crystal & symmetry & functional & remark & Pugh ratio (K/G) & longitudinal elastic wave velocity (v_l) [km s⁻¹] & transverse elastic wave velocity v_t [km s⁻¹] & average sound velocity [km s⁻¹] & characteristic Debye temperature Θ [K] & κ_ph,min [W m-1 K-1] \\
\hline
La6Zn2Ga & Fmmm & r²SCAN & metallic, and in good metals electrons carry most of the heat & 1.64 & 3.28 & 1.90 & 2.11 & 201 & 0.40 \\
V2HfCaO8 & I-4m2, no. 119 & r²SCAN & - & 2.58 & 6.81 & 3.44 & 3.86 & 495 & 1.4 \\
ErTiSi & P4/nmm & r²SCAN & metallic, and in good metals electrons carry most of the heat & 1.59 & 5.20 & 3.04 & 3.37 & 369 & 0.85 \\
Al4Sr10Si6O & Immm, no. 71 & r²SCAN & metallic, and in good metals electrons carry most of the heat & 1.37 & 5.16 & 3.13 & 3.46 & 338 & 0.68 \\
Au2Rb4O & I4/mmm, no. 139 & r²SCAN & - & 2.31 & 2.14 & 1.12 & 1.26 & 112 & 0.22 \\
CoYSrO4 & I4mm, no. 107 & r²SCAN+U & - & 1.60 & 7.24 & 4.23 & 4.69 & 613 & 1.7 \\
Ru4Sr11O24 & I41/a, no. 88 & r²SCAN & - & 2.11 & 5.56 & 3.00 & 3.34 & 414 & 1.1 \\
Cu3Pt12Fe & P4/mmm, no. 123 & r²SCAN & metallic, and in good metals electrons carry most of the heat & 3.07 & 4.36 & 2.08 & 2.34 & 285 & 0.80 \\
Sc3RhC4 & Immm & r²SCAN & metallic, and in good metals electrons carry most of the heat & 1.58 & 8.28 & 4.85 & 5.38 & 708 & 2.0 \\
Ga2InIr2NiZr3 & Amm2, no. 38 & r²SCAN & metallic, and in good metals electrons carry most of the heat & 2.56 & 4.86 & 2.46 & 2.76 & 318 & 0.82 \\
TiPt9Al2 & P4/mmm & r²SCAN & metallic, and in good metals electrons carry most of the heat & 2.49 & 4.71 & 2.41 & 2.70 & 327 & 0.88 \\
Mo6Fe6LaSr11O36 & P1, no. 1 & r²SCAN+U & - & 2.73 & 6.54 & 3.24 & 3.64 & 468 & 1.4 \\